formula & space group & functional & result \\
\hline
orthorhombic LiSbS2 & Pmm2, no. 25 & r²SCAN & conventional cell volume (Z = 4) 367.2 Å³ \\
trigonal LiTh2Te3 & P-3m1, no. 164 & r2SCAN+rVV10 & volume of the conventional unit cell (6 atoms) 181.6 Å³ \\
NaYOS & Pmm2 & PBE & volume of the conventional unit cell (4 atoms) 92.82 Å³ \\
tetragonal Nb2Pd & I4/mcm, no. 140 & r²SCAN & conventional cell volume (Z = 4) 209.2 Å³; volume per atom 17.43 Å³ \\
hexagonal RbScO2 & P6_3/mmc, no. 194 & LDA & conventional cell volume 110.4 Å³; number of formula units Z 2 \\
orthorhombic CaFe2Ga & Pmma, no. 51 & r²SCAN & cell volume (8 atoms) 143.6 Å³; volume per atom 17.95 Å³ \\
CdBe3Se4 & R3m & HSE06 & cell volume (hexagonal axes) 472.3 Å³; number of atoms in the cell 24 \\
cubic Mg4SnGeO8 & F-43m, no. 216 & MACE-MPA-0 (machine-learned potential) & conventional cell volume 622.0 Å³; number of formula units Z 4; volume per atom 11.11 Å³ \\
monoclinic Ti3Zr2C2N3 & C2/m, no. 12 & MACE-MPA-0 (machine-learned potential) & unit-cell volume 219.4 Å³; number of formula units Z 2; volume per atom 10.97 Å³ \\
tetragonal thallium monoselenide & - & rVV10 & volume of the conventional unit cell 478.2 Å³; number of formula units Z 8 \\
HfSe2 & P63/mmc & r2SCAN+D3(BJ) & conventional cell volume 150.8 Å³; number of atoms in the cell 6; volume per atom 25.14 Å³ \\
skutterudite iridium triantimonide & - & PBE+D3 & unit cell volume 802.6 Å³; number of formula units Z 8 \\